DFT results

DFT (r2SCAN) gives antiperovskite BiMg3N a G-modulus of 62 GPa and a Young's modulus of 148 GPa.
DFT (r2SCAN) gives K2PbO3 (potassium metaplumbate) (space group P63/mcm, no. 193) a G-modulus of 33.5 GPa, a Young's modulus of 86.6 GPa, a Poisson's ratio of 0.29, a density of 5.70 g/cm^3, a bulk modulus under hydrostatic loading of 67.9 GPa and a universal elastic anisotropy index of 0.83.
r2SCAN+rVV10 gives AlSe (aluminium monoselenide) (space group P63/mmc, no. 194) a G-modulus of 18.5 GPa, a Young's modulus of 46.2 GPa, a Poisson's ratio of 0.25, a density of 3.51 g/cm^3, a bulk modulus under hydrostatic loading of 25.9 GPa and a universal elastic anisotropy index of 3.7.
DFT (r2SCAN) predicts that CuZr2Mg (space group P4mm, no. 99) has a G-modulus of 43.2 GPa, a Young's modulus of 109 GPa, a Poisson's ratio of 0.26, a density of 5.63 g/cm^3, a bulk modulus under hydrostatic loading of 76.9 GPa and a universal elastic anisotropy index of 0.31.
DFT (r2SCAN) predicts that MgB (space group R-3m) has a G-modulus of 65 GPa and a Young's modulus of 159 GPa.
r2SCAN+rVV10 gives Bi2InZnCs2 (space group Ibam, no. 72) a G-modulus of 8 GPa and a Young's modulus of 20 GPa.
r2SCAN+rVV10 gives V2TiO4 (space group Cmmm, no. 65) a G-modulus of 85 GPa and a Young's modulus of 212 GPa.
DFT (r2SCAN) predicts that Cr4Ni3O9 (space group C2/c, no. 15) has a G-modulus of 104 GPa and a Young's modulus of 264 GPa.
DFT (r2SCAN) gives La5ZnPb3 (space group P63/mcm) a G-modulus of 21 GPa and a Young's modulus of 55 GPa.
r2SCAN+rVV10 predicts that ScCd2AgSe2S2 (space group Cm, no. 8) has a G-modulus of 6 GPa and a Young's modulus of 17 GPa.
DFT (r2SCAN) gives Cu3Ir18Ta19 (space group P4/nmm, no. 129) a G-modulus of 108 GPa and a Young's modulus of 288 GPa.
r2SCAN+U predicts that Ni4ZnO5 (space group Immm, no. 71) has a G-modulus of 100 GPa, a Young's modulus of 259 GPa, a Poisson's ratio of 0.29, a density of 6.82 g/cm^3, a bulk modulus under hydrostatic loading of 209 GPa and a universal elastic anisotropy index of 0.06.
DFT (r2SCAN) gives W4Gd2O15 (space group P21/c, no. 14) a G-modulus of 28.1 GPa, a Young's modulus of 70.7 GPa, a Poisson's ratio of 0.26, a density of 6.24 g/cm^3, a bulk modulus under hydrostatic loading of 45.5 GPa and a universal elastic anisotropy index of 0.66.
DFT (r2SCAN) gives Al7ZnSr2 (space group P-4m2, no. 115) a G-modulus of 36.5 GPa, a Young's modulus of 90.5 GPa, a Poisson's ratio of 0.24, a density of 3.27 g/cm^3, a bulk modulus under hydrostatic loading of 57.7 GPa and a universal elastic anisotropy index of 0.11.
r2SCAN+rVV10 predicts that SrLa4Se5 (space group I4/mmm) has a G-modulus of 34.7 GPa, a Young's modulus of 89.3 GPa, a Poisson's ratio of 0.29, a density of 6.07 g/cm^3, a bulk modulus under hydrostatic loading of 69.2 GPa and a universal elastic anisotropy index of 2.6.
r2SCAN+U gives Mn2Rb3F7 (space group I4/mmm, no. 139) a G-modulus of 23 GPa and a Young's modulus of 60 GPa.
DFT (r2SCAN) predicts that AlVO4 (space group I-4) has a G-modulus of 12.4 GPa, a Young's modulus of 24.7 GPa, a Poisson's ratio of 0.00, a density of 1.93 g/cm^3, a bulk modulus under hydrostatic loading of 6.1 GPa and a universal elastic anisotropy index of 3.3.
DFT (r2SCAN) predicts that Sn4Cu2ZrHf (space group P4mm, no. 99) has a G-modulus of 45.5 GPa, a Young's modulus of 119 GPa, a Poisson's ratio of 0.31, a density of 9.09 g/cm^3, a bulk modulus under hydrostatic loading of 103 GPa and a universal elastic anisotropy index of 0.23.
DFT (r2SCAN) predicts that In3Zn3Y2 (space group Pmmm, no. 47) has a G-modulus of 44.0 GPa, a Young's modulus of 109 GPa, a Poisson's ratio of 0.23, a density of 6.93 g/cm^3, a bulk modulus under hydrostatic loading of 68.0 GPa and a universal elastic anisotropy index of 0.21.
r2SCAN+rVV10 predicts that HfZrCl8 (space group C2) has a G-modulus of 15 GPa and a Young's modulus of 37 GPa.
DFT (r2SCAN) gives Ba3Rh4In4 (space group I-43m) a G-modulus of 26.7 GPa, a Young's modulus of 71.0 GPa, a Poisson's ratio of 0.33, a density of 7.50 g/cm^3, a bulk modulus under hydrostatic loading of 70.6 GPa and a universal elastic anisotropy index of 0.21.
DFT (r2SCAN) predicts that CuCrCaAs2 (space group I-4m2, no. 119) has a G-modulus of 14.5 GPa, a Young's modulus of 40.5 GPa, a Poisson's ratio of 0.39, a density of 5.31 g/cm^3, a bulk modulus under hydrostatic loading of 61.7 GPa and a universal elastic anisotropy index of 4.6.
r2SCAN+U gives MnMg2AsO6 (space group P1, no. 1) a G-modulus of 100 GPa, a Young's modulus of 253 GPa, a Poisson's ratio of 0.26, a density of 4.65 g/cm^3, a bulk modulus under hydrostatic loading of 175 GPa and a universal elastic anisotropy index of 0.19.
DFT (r2SCAN) predicts that C5N4 (space group I-4, no. 82) has a G-modulus of 380 GPa and a Young's modulus of 858 GPa.
r2SCAN+rVV10 predicts that C13H14MnNO3 (space group C2) has a G-modulus of 6.0 GPa, a Young's modulus of 15.7 GPa, a Poisson's ratio of 0.30, a density of 1.65 g/cm^3, a bulk modulus under hydrostatic loading of 13.1 GPa and a universal elastic anisotropy index of 0.28.
DFT (r2SCAN) predicts that ZrTi2Rh3 (space group P4/mmm) has a G-modulus of 56.3 GPa, a Young's modulus of 154 GPa, a Poisson's ratio of 0.36, a density of 8.75 g/cm^3 and a bulk modulus under hydrostatic loading of 187 GPa.
DFT (r2SCAN) predicts that Au4PdHf (space group C2/m, no. 12) has a G-modulus of 47.0 GPa, a Young's modulus of 129 GPa, a Poisson's ratio of 0.37, a density of 17.2 g/cm^3, a bulk modulus under hydrostatic loading of 170 GPa and a universal elastic anisotropy index of 0.92.
DFT (r2SCAN) gives Ca4Ni3In16 (space group P4/mmm) a G-modulus of 28.9 GPa, a Young's modulus of 74.2 GPa, a Poisson's ratio of 0.29, a density of 6.81 g/cm^3, a bulk modulus under hydrostatic loading of 57.5 GPa and a universal elastic anisotropy index of 0.14.
r2SCAN+rVV10 gives PdCsH (space group Cmcm, no. 63) a G-modulus of 6.5 GPa, a Young's modulus of 17.8 GPa, a Poisson's ratio of 0.36, a density of 5.22 g/cm^3, a bulk modulus under hydrostatic loading of 19.4 GPa and a universal elastic anisotropy index of 7.8.
DFT (r2SCAN) gives InPt2Y2 (space group P4/mbm, no. 127) a G-modulus of 38.1 GPa, a Young's modulus of 102 GPa, a Poisson's ratio of 0.34, a density of 10.3 g/cm^3, a bulk modulus under hydrostatic loading of 107 GPa and a universal elastic anisotropy index of 0.34.
DFT (r2SCAN) gives Ni2La (space group P6/mmm, no. 191) a G-modulus of 27 GPa and a Young's modulus of 75 GPa.
r2SCAN+rVV10 predicts that SnLa5Te4 (space group I4/m, no. 87) has a G-modulus of 29.3 GPa, a Young's modulus of 75.3 GPa, a Poisson's ratio of 0.28, a density of 6.43 g/cm^3, a bulk modulus under hydrostatic loading of 57.9 GPa and a universal elastic anisotropy index of 3.0.